PET-OMAD-S+D3(BJ) (machine-learned potential) run on Cu2S2SeSn in Cmc21, no. 36 finished: cell volume = 475.5 Å³, number of atoms in the cell = 24, volume per atom = 19.81 Å³